Pd2AuBi in Fm-3m was studied in r²SCAN+rVV10, where its conventional cell volume equals 286.7 Å³ and its number of atoms in the cell equals 16.